Calculated properties

| compound | symmetry | theory | result |
|---|---|---|---|
| MnWV4 | I-4m2 | SevenNet-0 (machine-learned potential) | unit cell volume (Z = 2) 164.1 Å³ |
| CdMg2Sb2 | P-3m1 | WC | unit cell volume 131.5 Å³; number of formula units Z 1 |
| BaMg2V2O8 | I41/acd | r²SCAN | unit cell volume (Z = 8) 1303 Å³; volume per atom 12.53 Å³ |
| LiCu3AgZn4 | No. 44 | r2SCAN+SOC | volume of the unit cell (Z = 2) 238.3 Å³; volume per atom 13.24 Å³ |
| Li2MoF6 | No. 149 | GGA-PBEsol | cell volume V 100.5 Å³; number of formula units Z 1 |
| MgH4TeO6 | No. 1 | r2SCAN+rVV10 | volume of the conventional unit cell (Z = 1) 101.8 Å³ |
| RhSn | No. 194 | r²SCAN | unit cell volume (Z = 2) 76.15 Å³ |
| Sc5S6 | No. 12 | PET-OMat-S (machine-learned potential) | unit-cell volume (22 atoms) 420.4 Å³ |
| Ge5Si4C | No. 44 | r²SCAN | unit-cell volume 383.7 Å³; number of atoms in the cell 20 |
| 2H-AgCoO2 | P63/mmc | GGA-PBEsol | unit cell volume (8 atoms) 85.55 Å³ |
| TiNi5Cu2 | No. 139 | EAM (force field) | volume of the unit cell 187.9 Å³; number of formula units Z 2 |
| In4Sb3Se | No. 25 | r²SCAN | conventional cell volume 222.1 Å³; number of atoms in the cell 8 |
| KMoCl6 | No. 11 | r2SCAN+U+rVV10 | unit cell volume 448.5 Å³; number of atoms in the cell 16 |
| NaBa4CuO4(CO3)2 | No. 121 | r²SCAN | volume of the unit cell 523.4 Å³; number of atoms in the cell 36 |
| spinel Y2MgS4 | - | r2SCAN+rVV10 | volume of the conventional unit cell (56 atoms) 1369 Å³; volume per atom 24.45 Å³ |
| CsZnInP2 | No. 12 | HSE | volume of the unit cell 573.1 Å³; number of atoms in the cell 20 |
| ZnGa6SnAs8 | No. 216 | r2SCAN+rVV10 | cell volume V (64 atoms) 1479 Å³ |
| GeSiCSn | No. 160 | rev-vdW-DF2 | volume of the unit cell (hexagonal axes, Z = 6) 440.5 Å³ |
| spinel Sn3N4 | - | AM05 | volume of the unit cell 737.5 Å³; number of atoms in the cell 56 |
| Lu5Pt2In4 | No. 55 | r²SCAN | cell volume (22 atoms) 503.8 Å³ |
| delafossite AgInO2 | R-3m | ωB97X | conventional cell volume (hexagonal axes) 180.0 Å³; number of atoms in the cell 12; volume per atom 15.00 Å³ |
| NaClF | I4/mmm | GGA-PBEsol | volume of the conventional unit cell (Z = 4) 204.4 Å³ |
| TaNbVN3 | No. 156 | GGA-PBE | cell volume V (Z = 1) 61.44 Å³ |
| Sn2Cd2PbSeTe4 | No. 65 | PET-OMAD-S (machine-learned potential) | volume of the conventional unit cell (40 atoms) 1161 Å³; volume per atom 29.02 Å³ |